| Compound | Method | Remark | Result |
|---|---|---|---|
| Au(111) on top of Ti-ended Ti5Si3(0001) | r2SCAN+rVV10 | this method failed its lab check | interfacial cleavage energy 3.44 J/m²; contact angle θ 0 degrees |
| film of rhombohedral CuAlO2(01-12) on orthorhombic InGaN2(100) [wurtzite (11-20)] | r2SCAN+rVV10 | - | work of separation (WoS) 1.37 J/m²; shortest interfacial contact distance 2.01 Å; interface dipole (ID) -0.03 eV |
| Pb(111) on TaN-ended Ta2N(−12−11) (ε-Fe2N structure) | r2SCAN+rVV10 | - | interfacial cleavage energy 1.91 J/m²; Wad (capped at 2γ_metal) 0.93 J/m²; contact angle θ 0 degrees; film–substrate separation 2.41 Å |
| CuCl(OH) in bilayer form | r2SCAN+rVV10 | - | reversible work of separation per unit interface area 0.407 J/m²; interlayer shear stiffness 15.3 GPa/nm; spacing between the closest atomic planes of the two layers 1.934 Å |
| film of hexagonal Nd(0001) on tetragonal Ta2Ni(110) | r2SCAN+rVV10 | - | work of separation (WoS) 3.36 J/m²; shortest interfacial contact distance 2.90 Å; contact potential difference (CPD) -0.615 eV |
| film of cubic TaC(100) on hexagonal Be(0001) | r2SCAN+rVV10 | - | work of separation (WoS) 1.88 J/m²; shortest interfacial contact distance 1.81 Å; contact potential difference (CPD) -1.78 eV |
| film of cubic Fe(110) on tetragonal Sn(110) | r2SCAN+rVV10 | - | work of separation (WoS) 2.52 J/m²; shortest interfacial contact distance 2.55 Å; contact potential difference (CPD) 0.31 eV |
| film of orthorhombic YF3(010) on orthorhombic GeSe(001) | r2SCAN+rVV10 | - | work of separation (WoS) 0.24 J/m²; shortest interfacial contact distance 2.79 Å; interface dipole (ID) 0.36 eV |
| film of rhombohedral BaTiO3(11-20) on hexagonal CaIn2P2(10-10) | r2SCAN+rVV10 | - | work of separation (WoS) 0.51 J/m²; shortest interfacial contact distance 2.20 Å; interface dipole (ID) -0.30 eV |
| Pm-3m HoHg(110) on P42/mmc PtS(101) | r2SCAN+rVV10 | this method failed a lab check: work of separation | work of separation (WoS) 2.72 J/m² |
| film of tetragonal LaOF(100) on ferroelectric orthorhombic ZrO2(110) | r2SCAN+rVV10 | - | work of separation (WoS) 1.63 J/m²; shortest interfacial contact distance 2.06 Å; interface dipole (ID) -1.33 eV |
| P21/m HfS3(001) on I-42m Zr3GeO8(001) | r2SCAN+rVV10 | - | work of separation (WoS) 0.370 J/m²; shortest interfacial contact distance 3.12 Å; interface dipole (ID) -0.463 eV |